r²SCAN+D3(BJ) gives trigonal Se5TeZr3 (P3m1) a N(E) within ~0.2 eV of EF of 0.148 states/eV per atom.
PET-MAD-S 1.6 (machine-learned potential) gives rhombohedral Ca2S5Zn3 (R3m) a formation energy from the elements of -1.38 eV/atom.